Computed values

a-Fe51B20Ni18Nb11
functional: r²SCAN
remark: a learned potential made the glass
harmonic cV at 100 K: 0.220 kJ/(kg K)
harmonic cV at 150 K: 0.309 kJ/(kg K)
harmonic cV at 200 K: 0.362 kJ/(kg K)
harmonic cV at 250 K: 0.395 kJ/(kg K)
harmonic cV at 300 K: 0.417 kJ/(kg K)
harmonic cV at 400 K: 0.442 kJ/(kg K)

amorphous Ni67W17Zr16
functional: r²SCAN
remark: a learned potential made the glass; some cells are partly ordered
harmonic cV at 100 K: 0.179 kJ/(kg K)
harmonic cV at 150 K: 0.229 kJ/(kg K)
harmonic cV at 200 K: 0.254 kJ/(kg K)
harmonic cV at 250 K: 0.266 kJ/(kg K)
harmonic cV at 300 K: 0.274 kJ/(kg K)
harmonic cV at 400 K: 0.282 kJ/(kg K)

melt-quenched amorphous Te67Ga19Ge14
functional: r2SCAN+rVV10
remark: a learned potential made the glass
harmonic cV at 100 K: 0.179 kJ/(kg K)
harmonic cV at 150 K: 0.203 kJ/(kg K)
harmonic cV at 200 K: 0.213 kJ/(kg K)
harmonic cV at 250 K: 0.219 kJ/(kg K)
harmonic cV at 300 K: 0.222 kJ/(kg K)
harmonic cV at 400 K: 0.225 kJ/(kg K)

melt-quenched amorphous SiO2-GeO2-ZnO-TiO2 (molar ratio 56:25:12:7)
functional: r2SCAN+rVV10
remark: a learned potential made the glass
harmonic cV at 100 K: 0.250 kJ/(kg K)
harmonic cV at 150 K: 0.370 kJ/(kg K)
harmonic cV at 200 K: 0.467 kJ/(kg K)
harmonic cV at 250 K: 0.548 kJ/(kg K)
harmonic cV at 300 K: 0.615 kJ/(kg K)
harmonic cV at 400 K: 0.714 kJ/(kg K)

melt-quenched amorphous SnO2-ZnO-HfO2-GeO2 (molar ratio 68:14:12:6)
functional: r2SCAN+rVV10
remark: a learned potential made the glass
harmonic cV at 500 K: 0.437 kJ/(kg K)
harmonic cV at 600 K: 0.452 kJ/(kg K)

amorphous Si64Ca36 oxynitride with 29% N
functional: r2SCAN+rVV10
remark: a learned potential made the glass
harmonic cV at 500 K: 0.911 kJ/(kg K)
harmonic cV at 600 K: 0.962 kJ/(kg K)

amorphous As50In10Ge8Se32
functional: r2SCAN+rVV10
remark: a learned potential made the glass
harmonic cV at 100 K: 0.215 kJ/(kg K)
harmonic cV at 150 K: 0.259 kJ/(kg K)
harmonic cV at 200 K: 0.279 kJ/(kg K)
harmonic cV at 250 K: 0.290 kJ/(kg K)
harmonic cV at 300 K: 0.296 kJ/(kg K)
harmonic cV at 400 K: 0.303 kJ/(kg K)

a-Co37Fe30B28C5
functional: r²SCAN
remark: a learned potential made the glass
harmonic cV at 100 K: 0.223 kJ/(kg K)
harmonic cV at 150 K: 0.330 kJ/(kg K)
harmonic cV at 200 K: 0.401 kJ/(kg K)
harmonic cV at 250 K: 0.450 kJ/(kg K)
harmonic cV at 300 K: 0.484 kJ/(kg K)
harmonic cV at 400 K: 0.524 kJ/(kg K)